ReNi2 in No. 63
functional: hybrid DFT (HSE06)
remark: without LO-TO splitting
top zone-centre optical mode: 283 cm⁻¹

MnSn3Te4 in No. 65
functional: r²SCAN+rVV10
remark: without LO-TO splitting
top zone-centre optical mode: 138 cm⁻¹